| formula | space group | system | functional | result |
|---|---|---|---|---|
| C9H16O3 | P21 | - | r2SCAN+rVV10 | E_hull 113 meV/atom; cohesive energy 4.46 eV per atom; calculated density 1.28 g/cm3 |
| Gd2B3C2 | Cmmm | - | r²SCAN | average DOS within approximately ±0.4 eV of the Fermi level 0.257 states/eV per atom; DOS spin polarization near EF 0.33 %; maximum site-projected spin moment 6.987 μ_B |
| W3Te2Se4 | P3m1 | - | r2SCAN+rVV10 | hole effective mass in the ab plane 0.59 m₀ |
| WNbGe2Si2 | Cm | - | PBEsol | lowest Γ-point phonon frequency excluding acoustic modes (imaginary reported as negative) 151.4 cm-1; e-ph coupling constant 0.230; average distance an electron travels between collisions at 300 K 11.92 nm |
| Mg5RhPt4 | P4/mmm | - | r²SCAN | occupation n_4d per Rh atom 8.9; normalized first moment of the occupied Rh 4d projected density of states about EF -1.84 eV; occupation n_5d per Pt atom 9.4; normalized first moment of the occupied Pt 5d projected density of states about EF -3.34 eV |
| Ca4Sb2S | I-42d | holes | HSE06 + SOC | peak τ-scaled power factor σS²/τ at 300 K 3.4 ×10¹⁰ W/(m K² s); peak τ-scaled power factor σS²/τ at 600 K 11 ×10¹⁰ W/(m K² s); peak τ-scaled power factor σS²/τ at 900 K 17 ×10¹⁰ W/(m K² s) |
| mercury zinc sulfide Hg2ZnS3 | Cmc21 | Li-on-Hg substitution, Δμ at the growth limit of lowest defect ΔHf | r2SCAN with HSE06 band edges | formation energy at the VBM for charge state +1 0.95 eV; formation energy at the VBM for charge state 0 0.83 eV; formation energy at the VBM for charge state -1 0.87 eV |
| copper mercury lead sulfide Cu2HgPbS4 | I-42m | - | PBEsol | elastic stiffness c33 84.96 GPa; elastic stiffness c44 27.02 GPa; polycrystalline Poisson's ratio ν (Hill average) 0.366; longitudinal acoustic velocity (polycrystalline average) 3.873 km/s; transverse acoustic velocity vT in polycrystalline form 1.781 km/s; Debye temperature ΘD from the average sound velocity 214.4 K |
| scandium oxide chloride (ScOCl) | Pmmn | at 300 kelvin | r2SCAN+rVV10 | median MFP of heat-carrying phonons 15 nm; median vg of heat-carrying phonons 3.4 km/s; median lifetime of heat-carrying phonons 4.4 ps |
| CH3CoNa3O7P2 | P21/m | - | r2SCAN+rVV10 | occupation n_3p per P atom 1.2; centroid of the occupied P 3p PDOS (E_VBM = 0) -6.97 eV; occupation n_2p per O atom 5.1; centroid of the occupied O 2p PDOS (E_VBM = 0) -4.68 eV |
| calcium cadmium oxide Ca3Cd2O5 | Immm | - | r2SCAN+rVV10 | cell volume per atom 13 Å3/atom |
| AgCuInGaTe4 | I-4 | - | r2SCAN's bands fitted to HSE06's (with spin-orbit coupling) | band gap used in the calculation (HSE06 with spin-orbit coupling) 1.07 eV |